Nb2FeB2 [Immm, No. 71]
functional: r2SCAN
unscreened plasma energy of the conduction electrons: 4.21 eV
smallest principal value of unscreened ħω_p: 4.07 eV
energy of the lowest plasmon mode: 22.28 eV
solar absorptance of an opaque sample: 44 %
daylight transmittance of a 10 nm film: 24 %
bandwidth of hyperbolic dispersion: 0.00 eV

SrAl4O7 [Pmn21], electrons
functional: r2SCAN+SOC
thermopower S with 1e+18 carriers/cm³ at 600 K: -476 uV/K
thermopower S with 1e+19 carriers/cm³ at 600 K: -281 uV/K
thermopower S with 1e+20 carriers/cm³ at 600 K: -112 uV/K